Simulation summary

When 2H-CuYO2 is calculated with PET-OMat-S (machine-learned potential), the volume of the conventional unit cell (8 atoms) is 124.4 Å³ and the volume per atom is 15.55 Å³.